RaH$_{2}$Cl$_{4}$ [Fddd, no. 70] | r2SCAN+rVV10 | calculated band gap: 6.1 eV
Na$_{2}$LiAlSb$_{2}$ [Ibam, no. 72] | r2SCAN+rVV10 | calculated band gap: 0.9 eV